Crystal & Space group & Method & Cell volume V [Å³] & Number of atoms in the cell \\
\hline
h-lutetium manganite & No. 185 & r²SCAN+D4 & 353.7 & 30 \\